Simulation summary

compound, symmetry, method, result
YAG (yttrium aluminium garnet), -, r2SCAN, unit cell volume (160 atoms) 1733 Å³
NaMnHfS3, P21/m, r2SCAN, unit cell volume (12 atoms) 249.2 Å³
B2 ReAl, -, LAK, unit cell volume (2 atoms) 28.52 Å³
Ti3Ge7O20, Cmmm, r2SCAN, unit cell volume (60 atoms) 581.4 Å³
Li₂PbSiO₄, "I-42m, No. 121", r2SCAN, unit cell volume (Z = 2) 183.5 Å³
Ba₂Sr₂MnFeTaWO₁₂, "Cc, No. 9", r2SCAN, unit cell volume 1062 Å³; number of formula units Z 4
Ba₂GaGeN, "P2₁/m, No. 11", r2SCAN, unit cell volume (Z = 2) 270.4 Å³; volume per atom 27.04 Å³
AuIn₂, "Fm-3m, No. 225", r²SCAN+D4, unit cell volume (Z = 4) 280.9 Å³
ScAlB4, Pmmm, PET-OMat-S (machine-learned potential), unit cell volume (Z = 1) 54.96 Å³
strontium boride, "Pm-3m, No. 221", PET-OMat-S (machine-learned potential), unit cell volume 73.84 Å³; number of formula units Z 1
wurtzite SiGe, "P6₃mc, No. 186", r2SCAN, unit cell volume (4 atoms) 85.13 Å³
strontium diiodide, "P-3m1, No. 164", r²SCAN+rVV10, unit cell volume 135.8 Å³; number of formula units Z 1; volume per atom 45.25 Å³
TiCo₃Al₂, "Pmma, No. 51", MACE-MPA-0 (machine-learned potential), unit cell volume (Z = 2) 145.5 Å³; volume per atom 12.13 Å³
Co6Al, R-3, r2SCAN, "unit cell volume (hexagonal axes, 21 atoms) 237.1 Å³; volume per atom 11.29 Å³"
TaMo, P4mm, r2SCAN, unit cell volume (Z = 3) 100.1 Å³; volume per atom 16.68 Å³
Cd₂HgF₆, "P-3m1, No. 164", WC, unit cell volume (Z = 1) 120.4 Å³
CsCl-type tin antimonide, "Pm-3m, No. 221", PBE, unit cell volume 54.39 Å³; number of atoms in the cell 2
HfNb₂Mo, "Immm, No. 71", r2SCAN, unit cell volume (Z = 2) 145.9 Å³
Na2Pt, P63/mmc, PBEsol, unit cell volume (6 atoms) 122.9 Å³
Zr3Mo3Ge2Si, P-62m, r²SCAN+rVV10, unit cell volume (Z = 1) 153.5 Å³
Pd₆Cu₂Si, "P4₂/mnm, No. 136", r2SCAN, unit cell volume 248.6 Å³; number of atoms in the cell 18
TaZrSTe₃, "P3m1, No. 156", vdW-DF3-opt2, unit cell volume 156.0 Å³; number of atoms in the cell 6
B3 zinc monoxide, -, revTPSS, unit cell volume (8 atoms) 95.57 Å³
ZnHg3Se4, R3m, Stillinger-Weber (force field), unit cell volume (hexagonal axes) 639.3 Å³; number of atoms in the cell 24
Cd₃ZnO₄, "P-43m, No. 215", r2SCAN, unit cell volume 120.2 Å³; number of atoms in the cell 8; volume per atom 15.03 Å³
tin(II) oxide, "Pmn2₁, No. 31", PBE+D3(BJ), unit cell volume 74.15 Å³; number of atoms in the cell 4; volume per atom 18.54 Å³
Hf₂TcRu, "Fm-3m, No. 225", r2SCAN, unit cell volume (Z = 4) 270.1 Å³; volume per atom 16.88 Å³
CrNiF₆, "R-3, No. 148", PET-OMat-S (machine-learned potential), "unit cell volume (hexagonal axes, 24 atoms) 304.6 Å³"
tantalum monoarsenide, "P-62m, No. 189", optB88-vdW, unit cell volume 122.7 Å³; number of atoms in the cell 6; volume per atom 20.45 Å³
Mg2Hf3Ta2O13, P1, PBE, unit cell volume (20 atoms) 223.8 Å³; volume per atom 11.19 Å³
HfZr₄C₂O₃, "R-3m, No. 166", PBE, "unit cell volume (hexagonal axes, Z = 3) 377.7 Å³"
W₈CoNiSi₂, "P422, No. 89", PBEsol, unit cell volume 168.6 Å³; number of formula units Z 1; volume per atom 14.05 Å³